YRu2O5 (Pnma) | r²SCAN | mean atomic volume 11.1 Å3/atom
MnTiNbAu (Cmm2) | PET-OMat-S (machine-learned potential) | mean atomic volume 16.4 Å3/atom
Sc5Mg4Pt4 (I4/m) | r²SCAN | mean atomic volume 19.4 Å3/atom
YCu2ScS4 (P2/m) | r²SCAN | mean atomic volume 19.5 Å3/atom
TaVN (P4/nmm) | MACE-MPA-0 (machine-learned potential) | mean atomic volume 11.7 Å3/atom
MnV4O12 (C2) | r2SCAN+U | mean atomic volume 13.6 Å3/atom
ZrFeSb (P6_3mc) | r²SCAN | mean atomic volume 18.9 Å3/atom
W2Au (Cmme) | OFR2 | mean atomic volume 16.1 Å3/atom
Sc2ZrO5 (Cmc2_1) | r²SCAN | mean atomic volume 13.5 Å3/atom
CsAuS (Cmcm) | PET-OMAD-S (machine-learned potential) | mean atomic volume 32.4 Å3/atom
BaAuAl3 (Cmcm) | r²SCAN | mean atomic volume 22.9 Å3/atom
Rb2PdTe2 (Immm) | r²SCAN | mean atomic volume 35.6 Å3/atom
TlCeCu2F8 (I422) | r2SCAN+U | mean atomic volume 15.3 Å3/atom
Ba2Cu2PtO6 (R-3m) | r²SCAN | mean atomic volume 14.4 Å3/atom
ScSb2Se2S2Br (C2/m) | r2SCAN+D3(BJ) | mean atomic volume 25.0 Å3/atom
CsFeI2Br (C2/m), spins parallel | r²SCAN | mean atomic volume 42.5 Å3/atom
K4GaBr7 (C2) | r2SCAN+rVV10 | mean atomic volume 35.0 Å3/atom
Mg6Bi2N (Fm-3m) | r²SCAN | mean atomic volume 20.5 Å3/atom
LaAgTa2O7 (P4122) | r²SCAN | mean atomic volume 13.4 Å3/atom
LiMgGaO3 (Imm2) | SevenNet-l3i5 (machine-learned potential) | mean atomic volume 9.2 Å3/atom
LaPt2Ga (P6_3/mmc) | GGA-PBEsol | mean atomic volume 20.1 Å3/atom
InSn2Se4 (I-42d) | r2SCAN+rVV10 | mean atomic volume 28.0 Å3/atom
BAsO3Se (P2_1) | r2SCAN+rVV10 | mean atomic volume 16.6 Å3/atom
PtTiNb2S8 (P3m1) | LDA | mean atomic volume 17.7 Å3/atom
TlMnRhSe3 (Cmcm) | r²SCAN | mean atomic volume 22.9 Å3/atom
calcium peroxide (P3_121) | r2SCAN+rVV10 | mean atomic volume 12.6 Å3/atom
CaCu2O4 (I4_1/a) | r2SCAN+U | mean atomic volume 10.9 Å3/atom
C5H3IN2O2 (P1), at 4 GPa | LDA | mean atomic volume 9.9 Å3/atom
LiCaScF6 (P3) | PET-MAD-S 1.6 (machine-learned potential) | mean atomic volume 10.5 Å3/atom
Cm3SiS6Cl (P21) | r²SCAN | mean atomic volume 22.6 Å3/atom
Ba2CoGa (R3m), +1% uniaxial strain along [11-20] | MS-B86bl | mean atomic volume 36.1 Å3/atom
KYHg2F8 (Pmmm) | r²SCAN | mean atomic volume 14.8 Å3/atom